## Ba₄CuAgAu₂O₈ (I4/mmm, tetragonal)
MACE-MPA-0 (machine-learned potential) results
unit cell volume: 588.8 Å³
number of atoms in the cell: 32

## SnSb₂Se₂Te₂ (Imm2, orthorhombic)
PET-MAD-S 1.6 (machine-learned potential) results
unit cell volume: 442.1 Å³
number of formula units Z: 2
volume per atom: 31.58 Å³

## Hg₃In₄S (R3̄m, rhombohedral)
r2SCAN+rVV10 results
unit cell volume (hexagonal axes, 24 atoms): 587.3 Å³

## MoBe (Cmcm, orthorhombic)
DFT-r2SCAN results
unit cell volume (Z = 4): 92.40 Å³

## Au₂AgPd₃In₂ (C222, orthorhombic)
DFT-PBEsol results
unit cell volume: 266.1 Å³
number of atoms in the cell: 16

## B₃AlP₂Sb₂ (P3m1, trigonal)
DFT-PBEsol results
unit cell volume (Z = 1): 134.8 Å³

## corderoite (Hg₃S₂Cl₂) (I2₁3, cubic)
DFT-r2SCAN results
unit cell volume (Z = 4): 741.4 Å³

## MgZn₃O₄ (P3m1, trigonal)
DFT-PBEsol results
unit cell volume: 94.89 Å³
number of formula units Z: 1